Task: estimate the r2SCAN+rVV10 result for luzonite-type Ga3InP4 [P-43m].
Answer: cell volume V 170.9 Å³, number of formula units Z 1 and volume per atom 21.36 Å³

Task: estimate the HSE06 result for Hf2AgN [Cmcm].
Answer: cell volume (Z = 4) 252.2 Å³